Calculated properties

According to r2SCAN+rVV10 and r2SCAN, Mg4TeSe2S (space group P-4m2) has an elastic constant (C11) of 78.2 GPa, an elastic constant (C12) of 29.6 GPa, an elastic constant (C13) of 43.6 GPa, an elastic constant (C33) of 56.2 GPa, an elastic constant (C44) of 23.3 GPa and an elastic constant (C66) of 11.5 GPa. According to r2SCAN+U, WFeLaCaO6 (space group P1) has an elastic constant (C24) of 0.6 GPa, an elastic constant (C25) of 1.8 GPa, an elastic constant (C26) of 11.4 GPa, an elastic constant (C34) of 0.4 GPa, an elastic constant (C35) of -3.0 GPa and an elastic constant (C36) of 5.6 GPa. At the r2SCAN+rVV10 level, C10H8CdClN3S (space group P-1) shows an elastic constant (C44) of 7.4 GPa, an elastic constant (C55) of 4.9 GPa, an elastic constant (C66) of 8.0 GPa, an elastic constant (C14) of 0.6 GPa, an elastic constant (C15) of 0.6 GPa and an elastic constant (C16) of -1.4 GPa. According to r2SCAN+rVV10, C16H10CdN6S2 (space group P-1) has an elastic constant (C44) of 10.0 GPa, an elastic constant (C55) of 9.9 GPa, an elastic constant (C66) of 23.8 GPa, an elastic constant (C14) of -6.5 GPa, an elastic constant (C15) of 7.2 GPa and an elastic constant (C16) of -27.0 GPa. At the r²SCAN level, MgPdPtZn (space group I-4m2) shows an elastic constant (C11) of 219 GPa, an elastic constant (C12) of 107 GPa, an elastic constant (C13) of 127 GPa, an elastic constant (C33) of 172 GPa, an elastic constant (C44) of 85.0 GPa and an elastic constant (C66) of 81.0 GPa. At the r²SCAN level, Nb15Rh (space group Pm-3m) shows an elastic constant (C11) of 284 GPa, an elastic constant (C12) of 133 GPa and an elastic constant (C44) of 34.6 GPa. According to r2SCAN+rVV10, C14H18O10S2 (space group P-1) has an elastic constant (C11) of 24.0 GPa, an elastic constant (C12) of 11.9 GPa, an elastic constant (C13) of 11.2 GPa, an elastic constant (C22) of 21.6 GPa, an elastic constant (C23) of 10.4 GPa and an elastic constant (C33) of 26.4 GPa. According to r²SCAN, V2Cu2O7 (space group C2/m) has an elastic constant (C44) of 62.7 GPa, an elastic constant (C55) of 37.1 GPa, an elastic constant (C66) of 15.0 GPa, an elastic constant (C15) of 9.3 GPa, an elastic constant (C25) of 27.8 GPa and an elastic constant (C35) of 47.4 GPa. At the r²SCAN level, YLaC4 (space group C2/m) shows an elastic constant (C46) of 24.4 GPa. According to r²SCAN, Sr3Zn2Ga2 (space group C2/m) has an elastic constant (C46) of 1.3 GPa. At the r2SCAN+U level, SrWF6 (space group P-1) shows an elastic constant (C24) of 3.1 GPa, an elastic constant (C25) of -6.9 GPa, an elastic constant (C26) of -8.3 GPa, an elastic constant (C34) of -17.0 GPa, an elastic constant (C35) of -8.3 GPa and an elastic constant (C36) of -5.3 GPa. At the r2SCAN+U level, Ni2CoMn3(PO4)6 (space group P1) shows an elastic constant (C44) of 64.5 GPa, an elastic constant (C55) of 47.3 GPa, an elastic constant (C66) of 51.0 GPa, an elastic constant (C14) of 6.7 GPa, an elastic constant (C15) of -18.0 GPa and an elastic constant (C16) of 12.7 GPa. At the r²SCAN level, alpha-Ga shows an elastic constant (C44) of 49.4 GPa, an elastic constant (C55) of 45.3 GPa and an elastic constant (C66) of 34.8 GPa. At the r²SCAN level, Sr2BaTeO6 (space group P2_1/c) shows an elastic constant (C11) of 163 GPa, an elastic constant (C12) of 85.0 GPa, an elastic constant (C13) of 65.3 GPa, an elastic constant (C22) of 178 GPa, an elastic constant (C23) of 52.0 GPa and an elastic constant (C33) of 149 GPa. According to r2SCAN+U, Cu2CoMn3P6O24 (space group P1) has an elastic constant (C24) of -13.9 GPa, an elastic constant (C25) of -1.8 GPa, an elastic constant (C26) of 26.9 GPa, an elastic constant (C34) of -14.2 GPa, an elastic constant (C35) of 18.8 GPa and an elastic constant (C36) of 6.1 GPa. According to r²SCAN, Zr8C4N3 (space group C2/m) has an elastic constant (C11) of 429 GPa, an elastic constant (C12) of 117 GPa, an elastic constant (C13) of 119 GPa, an elastic constant (C22) of 423 GPa, an elastic constant (C23) of 120 GPa and an elastic constant (C33) of 426 GPa.